DFT results

According to HSE06 hybrid DFT, ordered Sr₀.₅Ca₀.₅PbTe₀.₅S₁.₅ (Pm) has a mean distance from S to its 6 nearest neighbours of 3.034 Å.